DFT results

r²SCAN+U predicts that Cs2UBr2F4 (Immm) has a distance to the next valence band of its spin of 0.10 eV and a distance to the valence top of the other spin of 1.84 eV.
DFT (r2SCAN) predicts that orthorhombic CuEuLaS3 (Pnma) has an energy above hull of 0.0 meV/atom, a cohesive energy of 5.12 eV/atom and a density of 5.71 g/cm³.
DFT (r2SCAN) predicts that the (001) surface of Na3GaF6 (P21/c) (ending in Na over F) has a surface energy of 0.58 J/m2.
DFT (r2SCAN) predicts that orthorhombic NbTaAs2 (Imm2) has an energy of formation of -0.72 eV/atom.
r²SCANh, of the electrons alone, at long wavelengths gives ilmenite-type sodium niobate a birefringence of 0.358 and a refractive index of 1.899.
DFT (r2SCAN) gives rhombohedral AuPt2PdSc4 (R-3m) a reflectance (450 nm) of 19 %, a reflectance (550 nm) of 42 %, a reflectance (633 nm) of 60 % and a reflectance (650 nm) of 62 %.
r²SCAN+rVV10 predicts that rhombohedral TmCsS2 (R-3m) (temperature: 300 K) has a lattice thermal conductivity of 4.3 W/(m K), an isotopically pure lattice thermal conductivity of 4.3 W/(m K), a lattice thermal conductivity in 100 nm grains of 3.0 W/(m K), a lattice thermal diffusivity of 3.0 mm²/s, an isochoric heat capacity of 1.41 MJ/(m³ K) and a heat capacity weighted anharmonic linewidth percent of frequency of 1.7.
DFT (r2SCAN) gives tetragonal SnGaIn (I4mm) a colour CIELAB (L*) of 95, a colour CIELAB (a*) of 1, a colour CIELAB (b*) of -1 and a colour CIELAB (C*) of 1.